Simulation summary

SrLaO4 (space group Cm) by DFT (r2SCAN) (remark: doubtful: two programs disagree under PBEsol) => minimum first-shell distance around O 1.368 Å
MgGeO3 (space group P21/m) by HSE06+D3 => minimum first-shell distance around O 1.716 Å, longest O bond length in the first coordination shell 1.775 Å